Calculated properties

[GGA-PBEsol] trigonal Au2 Ba1 La1 Sn2 [P3̄m1]: cell volume (Z = 1) = 165.7 Å³
[SevenNet-l3i5 (machine-learned potential)] tetragonal B1 Pd2 [I4/mcm]: cell volume = 143.1 Å³, number of atoms in the cell = 12
[r²SCAN+U] hexagonal cobalt(II) oxide (CoO) [P6₃/mmc]: cell volume = 38.88 Å³, number of formula units Z = 2
[r²SCAN+rVV10] cubic Hf1 Ru2 Si1 [Fm3̄m]: cell volume (16 atoms) = 230.4 Å³
[PET-OMAD-S (machine-learned potential)] InGaAl4Bi2Sb4 [Cm]: cell volume = 739.0 Å³, number of formula units Z = 2
[HSE06] delta-AuSn [P6₃/mmc]: cell volume (Z = 2) = 92.04 Å³, volume per atom = 23.01 Å³
[r²SCAN] triclinic As1 Cd1 P1 Sn1 [P1]: cell volume (16 atoms) = 429.9 Å³
[r²SCAN] cubic Hf3 N1 Zn1 [Pm3̄m]: cell volume = 83.42 Å³, number of formula units Z = 1, volume per atom = 16.68 Å³
[r²SCANh] monoclinic Al3 Be1 C36 Li1 Si33 [Cm]: cell volume (148 atoms) = 1516 Å³
[LDA] TaNbC2 [P4/mmm]: cell volume = 43.38 Å³, number of formula units Z = 1
[GGA-PBEsol] hexagonal S2 Sn1 Ta1 [P6₃/mmc]: cell volume (Z = 2) = 163.0 Å³
[rigid-ion Morse (force field)] orthorhombic calcium scandate (CaSc₂O₄) [Pnma]: cell volume (28 atoms) = 331.4 Å³
[r²SCAN+rVV10] NaLiPbBr4 [Imma]: cell volume = 839.2 Å³, number of formula units Z = 4
[r²SCAN+rVV10] Ca5GeP2 [C2/c]: cell volume (32 atoms) = 839.4 Å³, volume per atom = 26.23 Å³
[r²SCAN+U] tetragonal Cl2 F1 In1 V1 [P4/mmm]: cell volume (Z = 1) = 105.5 Å³
[HSE06+D3] trigonal F6 Mg3 S2 Si1 [P3̄m1]: cell volume = 158.0 Å³, number of formula units Z = 1, volume per atom = 13.16 Å³
[GGA-PBE] orthorhombic B2 C2 V1 [Pbam]: cell volume = 158.2 Å³, number of atoms in the cell = 20
[LDA] NaSrPd4 [Cmmm]: cell volume = 229.9 Å³, number of atoms in the cell = 12, volume per atom = 19.16 Å³
[r²SCAN] tetragonal K2 Li2 S1 Se1 [P4mm]: cell volume = 137.3 Å³, number of formula units Z = 1
[r²SCAN+rVV10] monoclinic Br9 Rb3 Sb2 [P2₁/c]: cell volume = 1985 Å³, number of formula units Z = 4, volume per atom = 35.44 Å³
[r²SCAN] Hf4TiN5 [C2/m]: cell volume = 225.0 Å³, number of formula units Z = 2, volume per atom = 11.25 Å³
[MACE-MPA-0 (machine-learned potential)] MgAl2SeSTe2 [P1]: cell volume (7 atoms) = 202.9 Å³
[MACE-MPA-0 (machine-learned potential)] tetragonal Ag1 Rh2 Y3 [P4/mmm]: cell volume = 130.6 Å³, number of atoms in the cell = 6
[r²SCAN+D4] Hg(SeCN)2 [P21/c]: cell volume (14 atoms) = 300.6 Å³
[GGA-PBEsol] trigonal B3 Re2 [P3̄m1]: cell volume = 95.40 Å³, number of formula units Z = 2
[HSE06] orthorhombic ordered MoAs₀.₅P₀.₅ [Pmc2₁]: cell volume (8 atoms) = 120.4 Å³
[vdW-DF-cx] hexagonal Ge1 Ir1 Ti1 [P6̄m2]: cell volume = 44.96 Å³, number of formula units Z = 1
[r²SCAN+rVV10] triclinic Br2 I4 Nb1 Tl1 [P1]: cell volume (8 atoms) = 303.3 Å³
[PBE+D3(BJ)] As8S9 [R-3m]: cell volume (hexagonal axes) = 1018 Å³, number of atoms in the cell = 51
[r²SCAN+rVV10] Na2PaSe3 [C2/m]: cell volume = 628.3 Å³, number of atoms in the cell = 24
[GGA-PBEsol] Ta2N3 [P-4m2]: cell volume = 50.45 Å³, number of formula units Z = 1
[PET-MAD-S 1.6 (machine-learned potential)] chalcopyrite GaAlN₂: cell volume = 174.4 Å³, number of formula units Z = 4